DFT-r2SCAN gives EuGdH4 (P4/mmm, no. 123) an abs. cross section per particle volume (small sphere in water, 400–700 nm) of 17 μm²/μm³ and an abs. cross section per particle volume (small sphere in water, 700–1350 nm) of 23 μm²/μm³.